Crystal; Symmetry; Method; Result
ScPo; P6_3/mmc; HSE06; "volume of the conventional unit cell 111.3 Å³; number of atoms in the cell 4"
TaFeB2; Pnma; PET-OMat-S (machine-learned potential); "volume of the conventional unit cell 155.1 Å³; number of formula units Z 4"